We ran DFT-PBE on Cu2Pt2RhCo (No. 25) (remark: another spin order may be lower) and found that its total magnetic moment is 3.01 μB/formula unit.
We ran rev-vdW-DF2 on WV2S4Te2 (No. 156) (remark: another spin order may be lower) and found that its magnetic moment per formula unit is 1.45 μB.
When HgI2 (Pmn21) is calculated with r2SCAN+D4, the magnetic moment is 0.00 μB per formula unit.
We ran r2SCAN+rVV10 on RbKPt (Pnma) and found that its magnetic moment is 0.00 μB per formula unit.
We ran DFT-r2SCAN on raspite (PbWO4) (P21/c) and found that its total spin moment is 0.00 μB/formula unit.
When TaLiF6 (No. 148) is calculated with r2SCAN+rVV10, the net magnetic moment is 0.00 μB per formula unit.
We ran r2SCAN+rVV10 on CrNaSe (No. 129) and found that its net magnetic moment is 0.00 μB/formula unit.
When Tl2FeC2O6 (No. 12) is calculated with r2SCAN+U+rVV10, the magnetic moment is 0.00 μB per formula unit.
We ran DFT-r2SCAN on RuLa3 (No. 62) and found that its net magnetic moment is 0.00 μB/formula unit.
When CoHfH2 (No. 63) is calculated with DFT-r2SCAN, the net moment per formula unit is 0.00 μB.
When BiBeLi (No. 216) is calculated with DFT-r2SCAN, the total magnetic moment is 0.00 μB/formula unit.
We ran DFT-r2SCAN on Pd3Ti2Zr (No. 123) and found that its total magnetic moment is 0.00 μB/formula unit.
We ran DFT-r2SCAN on CrSrBO4 (No. 37) (remark: another spin order may be lower) and found that its magnetic moment per formula unit is 3.00 μB.
We ran DFT-r2SCAN on BiBaLi (No. 62) and found that its total spin moment is 0.00 μB per formula unit.
We ran r2SCAN+rVV10 on AuTlCl4 (No. 88) and found that its total spin moment is 0.00 μB/formula unit.
We ran DFT-r2SCAN on Ta4MnB5 (Cmcm) (remark: the magnetic order is undecided) and found that its total spin moment is 2.31 μB/formula unit.